Simulation summary

## trigonal BaCa2Br6 in P-31m
r²SCAN+rVV10 results
bulk modulus: 23 GPa

## hexagonal Mg3Pd2CuIn3 in P-62m
DFT-r2SCAN results
bulk modulus: 83 GPa

## Ag2HfF6 in P21/c
DFT-r2SCAN results
bulk modulus: 18 GPa

## monoclinic NbWS4 in Pm
r²SCAN+rVV10 results
bulk modulus: 57 GPa

## orthorhombic MnGa2WO8 in Cmmm
r²SCAN+U results
bulk modulus: 207 GPa

## Ba3Ge2B6O16 in P-1
DFT-r2SCAN results
bulk modulus: 80 GPa

## monoclinic C8H12N2O8Zn in P21/c
r²SCAN+rVV10 results
bulk modulus: 24 GPa

## monoclinic SrYAgTe3 in P21/m
r²SCAN+rVV10 results
bulk modulus: 40 GPa

## monoclinic germanium(IV) oxide in C2
DFT-r2SCAN results
bulk modulus: 29 GPa
experimental value: GeO2 (amorphous): bulk modulus = 23.9 GPa

## zavaritskite (bismuthyl fluoride)
DFT-r2SCAN results
bulk modulus: 101 GPa

## cubic AgNiTe in F-43m
DFT-r2SCAN results
bulk modulus: 95 GPa

## tetragonal CaPbTe2 in P4/mmm
DFT-r2SCAN results
bulk modulus: 41 GPa

## Sc3Zr2N4 in C2/m
DFT-r2SCAN results
bulk modulus: 184 GPa

## rhombohedral Mg2Ni3Cu in R-3m
DFT-r2SCAN results
bulk modulus: 129 GPa

## tetragonal Fr2NbSCl5 in I4mm
r²SCAN+rVV10 results
bulk modulus: 15 GPa

## Sr8Mn4Ge7SiO4S24 in Cm
DFT-r2SCAN results
bulk modulus: 46 GPa

## tetragonal CuBe2GaSe4 in I-4
DFT-r2SCAN results
bulk modulus: 75 GPa

## trigonal SrMgCu2Zn2 in P-3m1
DFT-r2SCAN results
bulk modulus: 58 GPa

## orthorhombic MoFeSi in Pnma
DFT-r2SCAN results
bulk modulus: 207 GPa

## Ba3Al3As5 in R-3c
r²SCAN+rVV10 results
bulk modulus: 40 GPa

## trigonal RbHf6Ti9C12O6 in P-31m
DFT-r2SCAN results
bulk modulus: 111 GPa

## triclinic Ag2ZnGeTe2Se2 in P1
PET-MAD-S 1.6 (machine-learned potential) results
bulk modulus: 46 GPa

## orthorhombic La2Zn5Al3 in Ibam
DFT-r2SCAN results
bulk modulus: 78 GPa

## triclinic Tl2Te3O7 in P-1
DFT-r2SCAN results
bulk modulus: 24 GPa